Sc3AgGa2 in P-3m1 by DFT-r2SCAN => incompressibility 87 GPa